Computed values

Formula	Space group	Case	Theory	Remark	Result
LaVxY1−xO3 (x = 0.25)	P21/c	configurationally random alloy	HSE06	-	calculated Eg 3.09 eV
SrZn2Bi2	P-3m1	-	BEEF-vdW	-	cell volume per atom 31.3 Å^3/atom
WC-type RuB	-	+1% isotropic strain within the (10-10) plane	SG4	without LO-TO splitting	highest optical phonon frequency at Γ 551 cm-1
BaF2(111) [Fm-3m]/La2O3(0001) [P-3m1] interface	-	-	r²SCAN+rVV10 with HSE06 band edges	-	ΔEv (BaF2 relative to La2O3) -3.45 eV; ΔEc (BaF2 relative to La2O3) 0.114 eV
tetragonal MgHgS2	I-42d	neutral vacant magnesium site, pure-element reservoirs, 40-atom supercell	HSE06	doubtful: it includes the strain energy of another functional's geometry	formation energy E_f 6.62 eV
hexagonal YbCdSn	P-62m	-	r²SCAN + SOC	The undoped crystal's own electrons and holes change the coefficient by 10 μV/K or more up to 10²¹ per cm³ at 300 K, up to 10²¹ at 600 K and up to 10²¹ at 900 K, and the second set's often at heavier doping and lower temperature too. Those values, of which some even have their sign reversed, hang on the overlap, and on giving electrons and holes the same relaxation time. r2SCAN can close a real gap	S (undoped, 300 K) -144 uV/K; S (undoped, 600 K) -126 uV/K; S (undoped, 900 K) -100 uV/K
Y4O(NO3)(OH)9	P21	-	r2SCAN	signs depend on the cell's orientation	electronic contribution to the Pockels coefficient r52 0.13 pm/V; electronic contribution to the Pockels coefficient r63 0.12 pm/V; electronic contribution to the Pockels coefficient r43 0.13 pm/V; electronic contribution to the Pockels coefficient r61 0.02 pm/V; electronic contribution to the Pockels coefficient r41 0.13 pm/V; electronic contribution to the Pockels coefficient r12 0.02 pm/V
Au2BiP2	Cmcm	-	r2SCAN	-	Fermi-level density of states 0.36 per eV per atom
rhombohedral AlGeS	R-3m	-	HSE06 + SOC	-	σ/τ at zero doping and T = 600 K 0.0053 ×10¹⁸ per Ω m s; σ/τ at zero doping and T = 900 K 0.11 ×10¹⁸ per Ω m s
monoclinic HgZnS2	Cm	-	PBEsol	-	lowest optical-branch frequency at the BZ center (negative for an imaginary mode) 24.73 cm-1
a-Y2O3/ML WS2 insulator-semiconductor interface	-	-	r2SCAN	a learned potential made the glass; this method failed its lab check	insulator density 4.997 g/cc; gate dielectric optical permittivity ε_opt 3.810
tetragonal NbPd9Ag2	P4/mmm	gold-on-palladium substitution (site 1 of 4), substitution level 1/18	PBEsol	-	ΔE_sub 0.37 eV